First-principles data

1. Ge₂MoO₆ [C2/c]: G0W0@HSE06 minimum spin-conserving direct band gap (HSE06+G0W0) 2.67 eV, CBM exchange splitting (G0W0, HSE06 starting point) 0.71 eV, HSE06+G0W0 band gap 2.66 eV, energy separation between spin-up and spin-down valence band maxima from one-shot GW on HSE06 2.71 eV